Computed values

## niobium dioxyfluoride (NbO2F) [No. 9]
r2SCAN+rVV10 results
volume of the unit cell: 221.6 Å³
number of formula units Z: 4

## ordered Cd0.4Zn0.6S0.4Se0.6 [No. 44]
B3LYP results
cell volume (20 atoms): 500.2 Å³

## AlGe5Bi2 [No. 8]
r2SCAN+rVV10 results
unit-cell volume: 4098 Å³
number of atoms in the cell: 160

## Al2InScO6 [No. 146]
DFT (PBE) results
cell volume (hexagonal axes, 30 atoms): 309.7 Å³